Simulation summary

r2SCAN+U gives Cd2Mn3O8 [C2/m] (temperature: 300) a share of the heat-carrying phonons' scattering that is by four-phonon collisions at 300 K by the Boltzmann equation in r2SCAN+U of 4.7 % and a free path beyond which half of the heat is carried at 300 K by the Boltzmann equation in r2SCAN+U of 59.9 nm.
r2SCAN+U gives ScCrO3 [Pnma] (temperature: 300) a share of the heat-carrying phonons' scattering that is by four-phonon collisions at 300 K by the Boltzmann equation in r2SCAN+U of 15.9 % and a free path beyond which half of the heat is carried at 300 K by the Boltzmann equation in r2SCAN+U of 21.8 nm.